First-principles data

formula & space group & method & result \\
\hline
SrLaRh4 & F-43m & DFT (r2SCAN) & Sr 4d partial density of states at the Fermi level per eV per Sr atom 0.15; La 5d partial density of states at the Fermi level per eV per La atom 0.25; La 4f partial density of states at the Fermi level per eV per La atom 0.045; Rh 4d partial density of states at the Fermi level per eV per Rh atom 0.91 \\
Tb6Br7 & C2/m & r2SCAN+rVV10 & Tb 5d partial density of states at the Fermi level per eV per Tb atom 0.55; Br 4p partial density of states at the Fermi level per eV per Br atom 0.039 \\
Mg4Pt7Ge6 & Im-3m & DFT (r2SCAN) & Pt 5d partial density of states at the Fermi level per eV per Pt atom 0.22; Ge 4s partial density of states at the Fermi level per eV per Ge atom 0.093; Ge 4p partial density of states at the Fermi level per eV per Ge atom 0.24 \\
LaNi4P3 & P4/mmm & DFT (r2SCAN) & La 5d partial density of states at the Fermi level per eV per La atom 0.76; La 4f partial density of states at the Fermi level per eV per La atom 0.11; Ni 3d partial density of states at the Fermi level per eV per Ni atom 0.85; P 3p partial density of states at the Fermi level per eV per P atom 0.52 \\